compound  space group  case  functional  result
EuMoO₄F  No. 14  neutral O vacancy defect (Vac(O)), site 4e at 0.5 0.07 0.66, O-rich  r2SCAN  unrelaxed formation energy 4.02 eV; change of net moment 2 μB
Ta₅Ge₃  No. 140  neutral Ge vacancy defect (Vac(Ge)), site 4a at 0 0 0.25, Ge-rich  r2SCAN  unrelaxed formation energy 2.52 eV; change of net moment 0.0 μB
BaSrTi₂O₆ (BST 50/50)  No. 123  neutral Ti vacancy defect (Vac(Ti)), Ti-rich  r2SCAN  unrelaxed formation energy 17.53 eV; change of net moment 2 μB
Y₂PtSi₃  No. 191  neutral Pt vacancy defect (Vac(Pt)), Pt-rich  r2SCAN  unrelaxed formation energy 3.27 eV; change of net moment 0.0 μB
Ag₂CdSiSeS₃  No. 8  neutral Ag vacancy defect (Vac(Ag)), Ag-rich  r2SCAN  unrelaxed formation energy 0.97 eV
Ba3MgNb2O9  P-3m1  neutral Mg vacancy, Mg-rich  r2SCAN  unrelaxed formation energy 10.88 eV; change of net moment 0.0 μB
WO₃ (tungstic oxide)  No. 57  neutral O vacancy defect (Vac(O)), site 4d at 0.5 0.74 0.25, O-rich  r2SCAN  unrelaxed formation energy 5.79 eV
YVB4  Pbam  neutral V vacancy, V-rich  r2SCAN  unrelaxed formation energy 4.62 eV; change of net moment 0.0 μB
AuSnTe  No. 198  neutral Au vacancy defect (Vac(Au)), Au-rich  r2SCAN+rVV10  unrelaxed formation energy 1.18 eV
BaSr3O4  Cmmm  neutral Ba vacancy, Ba-rich  r2SCAN  unrelaxed formation energy 8.48 eV
Ca₂Ir₂B  No. 71  neutral B vacancy defect (Vac(B)), B-rich  r2SCAN  unrelaxed formation energy 2.78 eV; change of net moment 0.0 μB
In₂AsSe  No. 166  neutral In vacancy defect (Vac(In)), In-rich  r2SCAN  unrelaxed formation energy 1.27 eV
Sm₃DyHo₄  No. 31  neutral Sm vacancy defect (Vac(Sm)), site 2a at 0 0.13 0, Sm-rich  r2SCAN  unrelaxed formation energy 2.11 eV; change of net moment without 4f moments -2.3 μB
SrBi₂O₄  No. 12  neutral Bi vacancy defect (Vac(Bi)), site 4i at 0.1 0 0.81, Bi-rich  r2SCAN+rVV10  unrelaxed formation energy 7.89 eV; change of net moment 1 μB
LiEr₃Hg₂  No. 65  neutral Er vacancy defect (Vac(Er)), site 4j at 0 0.17 0.5, Er-rich  r2SCAN  unrelaxed formation energy 1.99 eV
BaYCuS₃  No. 63  neutral S vacancy defect (Vac(S)), site 4c at 0 0.93 0.25, S-rich  r2SCAN  unrelaxed formation energy 4.59 eV; change of net moment 0.0 μB
L10 iron palladium  -  neutral Pd vacancy defect (Vac(Pd)), Pd-rich  r2SCAN  unrelaxed formation energy 2.22 eV; change of net moment -0.3 μB
beta-CoSn₃  -  neutral Sn vacancy defect (Vac(Sn)), site 32g at 0.2 0.05 0.04, Sn-rich  r2SCAN  unrelaxed formation energy 1.49 eV; change of net moment 0.0 μB
Ba₃GeO  No. 62  neutral Ge vacancy defect (Vac(Ge)), Ge-rich  r2SCAN+rVV10  unrelaxed formation energy 3.07 eV; change of net moment 0.0 μB
Zn₅Se₄S  No. 160  neutral S vacancy defect (Vac(S)), S-rich  r2SCAN  unrelaxed formation energy 4.61 eV; change of net moment 0.0 μB
Ba₄GaSbO₈  No. 65  neutral Ba vacancy defect (Vac(Ba)), site 4j at 0 0.14 0.5, Ba-rich  r2SCAN  unrelaxed formation energy 9.67 eV; change of net moment 2 μB
Zn2GeSiP4  I-4  neutral P vacancy, P-rich  r2SCAN  unrelaxed formation energy 3.33 eV; change of net moment 1 μB
Cr₃GaN  No. 115  neutral N vacancy defect (Vac(N)), N-rich  r2SCAN  unrelaxed formation energy 2.61 eV; change of net moment 0.0 μB
Ac4PtSe3  Cmmm  neutral Pt vacancy, Pt-rich  r2SCAN+rVV10  unrelaxed formation energy 2.98 eV; change of net moment 0.0 μB